Simulation summary

Crystal & Space group & Method & Result \\
\hline
Zr$_2$In & I4/mmm & BLYP & volume of the conventional unit cell (Z = 2) 143.7 Å³; volume per atom 23.95 Å³ \\
InAl$_3$P$_2$As$_2$ & Pm & GFN1-xTB (tight binding) & volume of the conventional unit cell 180.6 Å³; number of atoms in the cell 8 \\
NaS & P-6m2 & PET-OMAD-S (machine-learned potential) & volume of the conventional unit cell 89.21 Å³; number of atoms in the cell 4 \\
AlInSb2 & P-4m2 & MS2 & volume of the conventional unit cell 127.4 Å³; number of formula units Z 1; volume per atom 31.84 Å³ \\
SrAl$_2$ThO$_6$ & I4/mmm & r2SCAN & volume of the conventional unit cell (Z = 4) 431.2 Å³ \\
Ga3PAs2 & Cm & SevenNet-0 (machine-learned potential) & volume of the conventional unit cell 544.6 Å³; number of atoms in the cell 24; volume per atom 22.69 Å³ \\
Li$_2$La$_2$AsI$_5$ & Cmmm & r2SCAN+rVV10 & volume of the conventional unit cell (Z = 2) 709.6 Å³ \\
CoO$_2$ & I$\bar{4}$2d & r2SCAN+U+rVV10 & volume of the conventional unit cell (12 atoms) 205.2 Å³; volume per atom 17.10 Å³ \\
Zn$_3$BeO$_4$ & I$\bar{4}$2m & r2SCAN+rVV10 & volume of the conventional unit cell 164.3 Å³; number of formula units Z 2 \\
brannerite-type MgV2O6 & C2/m & r2SCAN & volume of the conventional unit cell 202.3 Å³; number of atoms in the cell 18; volume per atom 11.24 Å³ \\
KFeO$_2$ & Pbca & r2SCAN+U & volume of the conventional unit cell 999.7 Å³; number of atoms in the cell 64 \\
Ge$_3$Sb$_5$ & P4mm & PBE & volume of the conventional unit cell (Z = 1) 218.0 Å³; volume per atom 27.25 Å³ \\